- dolomite-type MgSn(BO$_{3}$)$_{2}$, neutral oxygen monovacancy, O-rich: r2SCAN meta-GGA formation enthalpy 5.67 eV
- ZrNbCN (space group P4/mmm), neutral N-on-C antisite, 32-atom cell, from the pure elements: DFT (PBE) formation enthalpy -1.52 eV
- LiCdGa$_{2}$ (space group P2/m), neutral gallium monovacancy (site 2 of 2), 24-atom cell, from the pure elements: DFT (PBE) (remark: doubtful: it includes the strain energy of another functional's geometry) formation enthalpy 0.39 eV
- CdBe$_{3}$Se$_{4}$ (space group I$\bar{4}$2m), neutral cadmium monovacancy, Cd-rich: r2SCAN+rVV10 formation enthalpy 3.50 eV
- CsCo3O6 (space group P-31m), neutral O vacancy, O-rich: r2SCAN meta-GGA formation enthalpy 2.71 eV
- Al$_{2}$Ni (space group P$\bar{3}$m1), neutral hydrogen interstitial, 27-atom cell, Ni-rich: DFT (PBEsol) formation enthalpy 0.15 eV
- In$_{2}$AlGaAs$_{3}$Sb (space group Pm), neutral antimony monovacancy, 32-atom cell, from the pure elements: DFT-LDA (remark: doubtful) formation enthalpy 1.74 eV
- Na6O2BrCl (space group Fm-3m), neutral Br vacancy, 40-atom cell, from the pure elements: r2SCAN meta-GGA formation enthalpy 4.53 eV
- Rb$_{3}$As$_{5}$O$_{9}$ (space group P31m), neutral rubidium monovacancy, 34-atom cell, from the pure elements: TPSS (remark: doubtful: it includes the strain energy of another functional's geometry) formation enthalpy 4.08 eV
- HfZr$_{2}$TiO$_{8}$ (space group I$\bar{4}$), neutral oxygen monovacancy (3-fold site), 24-atom cell, from the pure elements: DFT (PBEsol) formation enthalpy 5.92 eV
- Ga4PAs3 (space group R3m), neutral Ga interstitial, 32-atom cell, from the pure elements: DFT (PBE) (remark: doubtful) formation enthalpy 2.56 eV
- W$_{2}$Ge$_{3}$ (space group I4/mmm), neutral tungsten monovacancy, 25-atom cell, Ge-rich: PW91 (remark: doubtful: it includes the strain energy of another functional's geometry) formation enthalpy 1.15 eV